crystal	space group	case	theory	volumetric change [%]
Mn2CoZn	P4mm	at 5 GPa	DFT (r2SCAN)	-6.228
Al3NAs2	I-4m2	at 16 GPa	DFT (r2SCAN)	-12.14
chalcopyrite ZnGeAs2	I-42d	at 2 GPa	hybrid DFT (HSE06)	-2.675